First-principles data

At the DFT (r2SCAN) level, Zn₂₄Mg₁₁GeO₃₆ (100) in Fmm2, No. 42 shows an E_surf of 1.14 J m⁻².
At the hybrid DFT (HSE06) level, MoLaBO₆ in P2₁/c, No. 14 shows a computed E_g (direct) of 5.36 eV and a computed band gap with SOC of 5.11 eV.